Computed values

We ran r²SCAN+rVV10 on CsLiF2 (I-42d) and found that its total magnetic moment is 0.00 μB/formula unit.

We ran DFT-PBE on VOS (Cmmm) (remark: another spin order may be lower) and found that its total magnetic moment is 0.96 μB/formula unit.

We ran DFT-HSE06 on Cr2TiO5 (Cmcm) and found that its total magnetic moment is 0.00 μB/formula unit.

We ran r²SCAN+rVV10 on Cu2SeS3 (R-3) and found that its total magnetic moment is 0.00 μB/formula unit.

When Ba3PtZrSe4S2 (Cc) is calculated with DFT-r2SCAN, the total magnetic moment is 0.00 μB/formula unit.

We ran DFT-r2SCAN on Ti3Cu2In3 (P-62m) and found that its total magnetic moment is 0.99 μB/formula unit.

When Sn2Nb2O7 (P2/c) is calculated with DFT-r2SCAN, the total magnetic moment is 0.00 μB/formula unit.

When BeCO3 (P4122) is calculated with DFT-r2SCAN, the total magnetic moment is 0.00 μB/formula unit.

We ran r²SCAN+U on cubic perovskite TlMnCl3 and found that its total magnetic moment is 0.00 μB/formula unit.

We ran DFT-HSE06 on NaSr4Y(BO3)4 (P2/m) and found that its total magnetic moment is 0.00 μB/formula unit.

We ran DFT-r2SCAN on NaZr8TaC8Bi2 (R-3m) and found that its total magnetic moment is 0.00 μB/formula unit.

We ran r²SCAN+rVV10 on PbMg3Se4 (Pm-3m) and found that its total magnetic moment is 0.00 μB/formula unit.

We ran PBE+U on CaMnGe2O7 (Ama2) (remark: another spin order may be lower) and found that its total magnetic moment is 3.00 μB/formula unit.

When CsKTe2 (Fm-3m) is calculated with DFT-PBE, the total magnetic moment is 1.75 μB/formula unit.

When Sc2Cr4Zn3C3 (C2/c) is calculated with DFT-r2SCAN, the total magnetic moment is 0.00 μB/formula unit.

When Hf2CuAl3 (R-3m) is calculated with vdW-DF-cx, the total magnetic moment is 0.00 μB/formula unit.

When Li5AsSe4Br2 (Amm2) is calculated with r²SCAN+rVV10, the total magnetic moment is 0.00 μB/formula unit.

When Cr3SiP (P-421m) is calculated with DFT-PBEsol (remark: another spin order may be lower), the total magnetic moment is 0.82 μB/formula unit.

We ran r²SCAN+rVV10 on AgAuBr2 (P-42m) and found that its total magnetic moment is 0.00 μB/formula unit.

We ran r²SCAN+rVV10 on AgTeO3 (P21/m) and found that its total magnetic moment is 0.00 μB/formula unit.

We ran DFT-PBE on CsBaCl3 (Pnma) and found that its total magnetic moment is 0.00 μB/formula unit.

We ran HSE06+D3 on Li2SnSeS2 (Cmc21) and found that its total magnetic moment is 0.00 μB/formula unit.

When BaAl (R-3m) is calculated with optB86b-vdW, the total magnetic moment is 0.00 μB/formula unit.

When CoBr2 (P-3m1) is calculated with DFT (LDA) (remark: other calculations of this phase find no net moment), the total magnetic moment is 2.96 μB/formula unit.